Computed values

Ca<sub>3</sub>AsN (Pnma, no. 62); derived from AMSET without the carriers' screening of phonons (r2SCAN's bands fitted to HSE06's, with spin-orbit coupling), and from the phonons' Boltzmann equation (r2SCAN+rVV10); peak p-type ZT at 600 K with the lattice thermal conductivity scaled from 300 K: 0.192
β-gallium monosulfide (P6<sub>3</sub>/mmc, no. 194); derived from AMSET without the carriers' screening of phonons (r2SCAN's bands fitted to HSE06's, with spin-orbit coupling), and from the phonons' Boltzmann equation (r2SCAN+rVV10); peak p-type ZT at 600 K with the lattice thermal conductivity scaled from 300 K: 0.032